Simulation summary

r2SCAN+U predicts that Ca<sub>2</sub>TaWO<sub>6</sub> in R3 has a number of electrons in occupied 5d states per Ta atom of 2.4, a band center ε_5d − E<sub>VBM</sub> of occupied Ta states of -5.89 eV, a number of electrons in occupied 5d states per W atom of 4.0, a band center ε_5d − E<sub>VBM</sub> of occupied W states of -3.12 eV, a number of electrons in occupied 2p states per O atom of 5.1 and a band center ε_2p − E<sub>VBM</sub> of occupied O states of -4.53 eV. r2SCAN+rVV10 gives Pt(NH<sub>3</sub>)<sub>2</sub>Cl<sub>2</sub> in P4/mnc a number of electrons in occupied 5d states per Pt atom of 8.6, a band center ε_5d − E<sub>VBM</sub> of occupied Pt states of -3.19 eV, a number of electrons in occupied 2p states per N atom of 4.2, a band center ε_2p − E<sub>VBM</sub> of occupied N states of -8.64 eV, a number of electrons in occupied 1s states per H atom of 0.4 and a band center ε_1s − E<sub>VBM</sub> of occupied H states of -9.49 eV. r2SCAN+rVV10 gives NaGa<sub>2</sub>I<sub>3</sub> in I4/mmm a number of electrons in occupied 4s states per Ga atom of 1.9, a band center ε_4s − E<sub>VBM</sub> of occupied Ga states of -3.98 eV, a number of electrons in occupied 4p states per Ga atom of 1.1, a number of electrons in occupied 5p states per I atom of 5.3 and a band center ε_5p − E<sub>VBM</sub> of occupied I states of -2.70 eV. r2SCAN gives Gd3Si2S8Br in C2/c a number of electrons in occupied 4p states per Br atom of 5.4 and a band center ε_4p − E<sub>VBM</sub> of occupied Br states of -1.49 eV. r2SCAN gives Y2C3 in I-43d a number of electrons in occupied 4d states per Y atom of 2.0, an occupied Y 4d band centre relative to E<sub>F</sub> of -3.35 eV, a number of electrons in occupied 2p states per C atom of 3.1 and an occupied C 2p band centre relative to E<sub>F</sub> of -4.90 eV. r2SCAN+rVV10 predicts that C<sub>20</sub>H<sub>11</sub>F<sub>2</sub>NO<sub>2</sub> in P-1 has a number of electrons in occupied 2p states per C atom of 2.7, a band center ε_2p − E<sub>VBM</sub> of occupied C states of -5.12 eV, a number of electrons in occupied 1s states per H atom of 0.7, a band center ε_1s − E<sub>VBM</sub> of occupied H states of -5.91 eV, a number of electrons in occupied 2p states per O atom of 4.3 and a band center ε_2p − E<sub>VBM</sub> of occupied O states of -4.91 eV. r2SCAN predicts that Mg<sub>2</sub>ZrGa in P4/mmm has a number of electrons in occupied 4d states per Zr atom of 3.6, an occupied Zr 4d band centre relative to E<sub>F</sub> of -1.53 eV, a number of electrons in occupied 4s states per Ga atom of 1.4, an occupied Ga 4s band centre relative to E<sub>F</sub> of -6.40 eV, a number of electrons in occupied 4p states per Ga atom of 3.0 and an occupied Ga 4p band centre relative to E<sub>F</sub> of -2.33 eV. r2SCAN predicts that Zr<sub>4</sub>SnC<sub>2</sub>P in P-6m2 has a number of electrons in occupied 4d states per Zr atom of 2.9, a number of electrons in occupied 5s states per Sn atom of 1.5, an occupied Sn 5s band centre relative to E<sub>F</sub> of -7.49 eV, a number of electrons in occupied 5p states per Sn atom of 2.8, an occupied Sn 5p band centre relative to E<sub>F</sub> of -2.73 eV and a number of electrons in occupied 2p states per C atom of 3.3. r2SCAN gives Gd<sub>4</sub>ZrO<sub>4</sub>Se<sub>4</sub> in C2/m a number of electrons in occupied 5d states per Gd atom of 1.4, a band center ε_5d − E<sub>VBM</sub> of occupied Gd states of -3.30 eV, a number of electrons in occupied 4f states per Gd atom of 7.1, a band center ε_4f − E<sub>VBM</sub> of occupied Gd states of -4.03 eV, a number of electrons in occupied 4d states per Zr atom of 2.3 and a band center ε_4d − E<sub>VBM</sub> of occupied Zr states of -3.29 eV. r2SCAN+U+rVV10 gives RbAgMn<sub>2</sub>Br<sub>8</sub> in P-3 a number of electrons in occupied 4p states per Br atom of 5.5 and an occupied Br 4p band centre relative to E<sub>F</sub> of -1.92 eV. r2SCAN gives TbCo3Ga2 in P6/mmm a number of electrons in occupied 4p states per Ga atom of 2.5 and an occupied Ga 4p band centre relative to E<sub>F</sub> of -3.65 eV. r2SCAN predicts that Ta<sub>3</sub>VGe<sub>2</sub>C<sub>2</sub> in P3m1 has a number of electrons in occupied 5d states per Ta atom of 4.0, an occupied Ta 5d band centre relative to E<sub>F</sub> of -3.86 eV, a number of electrons in occupied 3d states per V atom of 3.9, an occupied V 3d band centre relative to E<sub>F</sub> of -2.61 eV, a number of electrons in occupied 4s states per Ge atom of 1.4 and an occupied Ge 4s band centre relative to E<sub>F</sub> of -9.26 eV. r2SCAN+rVV10 predicts that GeNTe in Cm has a number of electrons in occupied 4s states per Ge atom of 1.8, a band center ε_4s − E<sub>VBM</sub> of occupied Ge states of -7.10 eV, a number of electrons in occupied 4p states per Ge atom of 2.1, a band center ε_4p − E<sub>VBM</sub> of occupied Ge states of -2.55 eV, a number of electrons in occupied 2p states per N atom of 3.0 and a band center ε_2p − E<sub>VBM</sub> of occupied N states of -7.24 eV. r2SCAN gives AgPtO<sub>2</sub> in C2/m a number of electrons in occupied 4d states per Ag atom of 9.7, a band center ε_4d − E<sub>VBM</sub> of occupied Ag states of -3.77 eV, a number of electrons in occupied 5d states per Pt atom of 8.0, a band center ε_5d − E<sub>VBM</sub> of occupied Pt states of -3.89 eV, a number of electrons in occupied 2p states per O atom of 4.9 and a band center ε_2p − E<sub>VBM</sub> of occupied O states of -5.04 eV. r2SCAN predicts that YSc<sub>2</sub>Ni<sub>4</sub>Ge<sub>4</sub> in Immm has a number of electrons in occupied 4s states per Ge atom of 1.4, an occupied Ge 4s band centre relative to E<sub>F</sub> of -9.25 eV, a number of electrons in occupied 4p states per Ge atom of 3.2 and an occupied Ge 4p band centre relative to E<sub>F</sub> of -3.29 eV. r2SCAN+rVV10 gives K6BrCl5 in C2/m a number of electrons in occupied 3p states per K atom of 6.0, a band center ε_3p − E<sub>VBM</sub> of occupied K states of -11.03 eV, a number of electrons in occupied 4p states per Br atom of 5.8, a band center ε_4p − E<sub>VBM</sub> of occupied Br states of -0.20 eV, a number of electrons in occupied 3p states per Cl atom of 5.8 and a band center ε_3p − E<sub>VBM</sub> of occupied Cl states of -0.64 eV.